DFT results

Within r2SCAN+rVV10, Br2 H1 U1 (P6₃/mmc) is found to have a mean atomic volume of 23.9 Å3/atom.

Within r2SCAN+U, NiP2TeO8 (P-1) is found to have a mean Bader charge on nickel atoms of 1.43 e, a mean Bader charge on phosphorus atoms of 3.87 e, a mean Bader charge on tellurium atoms of 2.57 e and a mean Bader charge on oxygen atoms of -1.47 e.